clinopyroxene NaGe2VO6; r2SCAN+U; O 2p PDOS per atom integrated over occupied states 5.1; centroid of the occupied O 2p PDOS (E_VBM = 0) -4.10 eV
orthorhombic FrEuBr3 (No. 63); r2SCAN+rVV10; N_v at 300 K 3.1e+21 per cm³; splitting between the top valence band and the next same-spin band 0.00 eV
hexagonal Sc2MgZnGa2 (No. 187); r2SCAN meta-GGA; V_zz(Sc) -2.87 ×10²¹ V/m²; EFG asymmetry (Sc) 0.00; magnitude of e²qQ/h at the Sc site 15.3 MHz; highest ν_NQR(Sc) 3.27 MHz; V_zz(Mg) 2.12 ×10²¹ V/m²; EFG asymmetry (Mg) 0.00
monoclinic La3SnO (No. 12); r2SCAN+rVV10; reflectivity at 450 nm 42 %; reflectivity at 550 nm 43 %; reflectivity at 633 nm 46 %; reflectivity at 650 nm 46 %
tetragonal Rh3Al (No. 139); r2SCAN meta-GGA; shortest Rh–Al bond length 2.67 Å; shortest Rh–Rh distance 2.67 Å
hexagonal FeCo3 (No. 194); r2SCAN meta-GGA; Fe local moment 2.94 μ_B; Co local moment 1.92 μ_B
monoclinic Sr2GeO4 (No. 14), vanadium atom occupying a Ge lattice site; HSE06 hybrid DFT; (0/1+) level relative to the valence band maximum 3.55 eV; donor ionization energy (0/1+) 1.98 eV; acceptor ionization energy (1−/0) 4.54 eV; (1−/0) level's depth below the conduction band minimum 0.99 eV
In contact on AlGaN2 (0001); r2SCAN meta-GGA; interface energy per unit area 1.10 J m⁻²
amorphous B52C48 at 2.981 g/cm³; r2SCAN+rVV10 (remark: a learned potential made the glass; the glass is under strong stress); harmonic heat capacity at 100 K 0.105 kJ/(kg K); harmonic heat capacity at 150 K 0.271 kJ/(kg K); harmonic heat capacity at 200 K 0.474 kJ/(kg K); harmonic heat capacity at 250 K 0.682 kJ/(kg K); harmonic heat capacity at 300 K 0.879 kJ/(kg K); harmonic heat capacity at 400 K 1.21 kJ/(kg K)
SrTiO3 (Imma), N on O's site, site 8g at 0.25 0.51 0.25; r2SCAN with HSE06 band edges (remark: further charges may be stable; By its imaginary polar vibration the perfect crystal would distort at 0 K, and these numbers are for the undistorted form); (2+/3+) level relative to the valence band maximum 1.11 eV; (2+/3+) level's depth below the conduction band minimum 2.27 eV; (1−/2+) level relative to the valence band maximum 1.50 eV; (1−/2+) level's depth below the conduction band minimum 1.88 eV
Sr2MgSb2 (Cmc21), interstitial Mg, in the growth that favours it most; r2SCAN+rVV10 with HSE06 band edges (remark: further charges may be stable); formation energy (E_F = E_g/2) 0.22 eV
orthorhombic VCrPt2 (No. 65); r2SCAN meta-GGA; electronic density of states N(E_F) with SO coupling 0.93 per eV per atom; cohesion energy calculated with SO coupling 5.12 eV/atom